Task: estimate the rVV10 result for ordered In0.5Ga0.5Se0.5Te0.5 in P3m1, #156.
Answer: C44 7.23 GPa and Poisson's ratio (Voigt–Reuss–Hill average) 0.289

Q: What does SevenNet-0 (machine-learned potential) give for HfMgTi2P2 in I4mm, #107?
A: The C44 is 25.03 GPa, the Poisson's ratio (Voigt–Reuss–Hill average) is 0.382, the longitudinal wave velocity of the polycrystalline aggregate is 4.936 km s⁻¹, the aggregate shear-wave velocity V_S is 2.160 km s⁻¹ and the θ_D from elastic constants is 287.8 K.

Q: What does PET-OMat-S (machine-learned potential) give for LaRu2GeP in I4mm, #107?
A: The C44 is 73.97 GPa, the Poisson's ratio (Voigt–Reuss–Hill average) is 0.242, the longitudinal wave velocity of the polycrystalline aggregate is 5.149 km s⁻¹, the aggregate shear-wave velocity V_S is 3.002 km s⁻¹ and the θ_D from elastic constants is 377.8 K.

Q: What does PBEsol give for Y2RuZn2 in I4/mmm, #139?
A: The C44 is 32.98 GPa, the Drude plasma energy ħω_p averaged over directions is 4.524 eV, the bare in-plane plasma frequency ω_p,ab is 3.961 eV, the Drude plasma energy ħω_p along the c axis is 5.479 eV, the orientationally averaged ρλ figure of merit is 15.82 10⁻¹⁶ Ω m² and the ab-plane ρ × λ is 21.65 10⁻¹⁶ Ω m².

Q: What does PET-OMAD-S (machine-learned potential) give for Ga4BP4Sb in R3m, #160?
A: The C44 is 37.22 GPa, the Poisson's ratio (Voigt–Reuss–Hill average) is 0.291, the empirically estimated Vickers hardness is 5.769 GPa, the longitudinal wave velocity of the polycrystalline aggregate is 5.361 km s⁻¹, the aggregate shear-wave velocity V_S is 2.908 km s⁻¹ and the θ_D from elastic constants is 357.8 K.

Task: estimate the PET-OMat-S (machine-learned potential) result for GaAl6As7 in R3m, #160.
Answer: C44 35.21 GPa, Poisson's ratio (Voigt–Reuss–Hill average) 0.250, empirically estimated Vickers hardness 5.972 GPa, longitudinal wave velocity of the polycrystalline aggregate 5.583 km s⁻¹, aggregate shear-wave velocity V_S 3.225 km s⁻¹ and θ_D from elastic constants 371.7 K

Task: estimate the r2SCAN result for Cs2AgAuTe2 in P-6m2.
Answer: C44 11.86 GPa, Poisson's ratio (Voigt–Reuss–Hill average) 0.281, longitudinal wave velocity of the polycrystalline aggregate 2.754 km s⁻¹, aggregate shear-wave velocity V_S 1.519 km s⁻¹ and θ_D from elastic constants 150.8 K

Q: What does r2SCAN give for Cu2SnSb in R-3m, #166?
A: The C44 is 15.32 GPa.

Task: estimate the PET-OMat-S (machine-learned potential) result for Ir2PdSi2 in P4/mbm, #127.
Answer: C44 49.82 GPa, Poisson's ratio (Voigt–Reuss–Hill average) 0.358, longitudinal wave velocity of the polycrystalline aggregate 5.094 km s⁻¹, aggregate shear-wave velocity V_S 2.393 km s⁻¹ and θ_D from elastic constants 333.0 K

Q: What does PET-OMAD-S (machine-learned potential) give for CdV4GaC2 in P-6m2?
A: The C44 is 92.92 GPa, the Poisson's ratio (Voigt–Reuss–Hill average) is 0.257, the longitudinal wave velocity of the polycrystalline aggregate is 6.255 km s⁻¹, the aggregate shear-wave velocity V_S is 3.578 km s⁻¹ and the θ_D from elastic constants is 514.7 K.